Computed values

We ran HSE on Al on Si's site next to interstitial K in α-quartz SiO2 (P3221) and found that its (+/0) charge transition level above the VBM is 0.56 eV and its (+/0) charge transition level below the CBM is 7.22 eV.